DFT results

Formula, Space group, Case, Method, Theoretical E_g (direct) [eV]
Hg₂Be₂SSe₃, P3m1, at the lattice parameters of Cd₂Be₂SSe₃, B3LYP, 1.360